Calculated properties

Formula  Symmetry  Functional  Remark  Magnetic moment per formula unit [μB]
PuRh2Si2  I4/mmm, no. 139  r2SCAN  not the ground state; doubtful: the cells may be in different spin or electronic states, so their differences needn't come from the stated change  5.35
Tl2Mn2ZrS4  C2/m, no. 12  r2SCAN  -  0.00
Nd2Hf2O7  Fd-3m, no. 227  r²SCAN+D3(BJ)  other calculations of this phase find no net moment  6.00
Ni2Co8Pt  C2/m, no. 12  HISS  doubtful: the run may have ended in a false, metastable or unconverged electronic or spin state; another spin order may be lower  18.00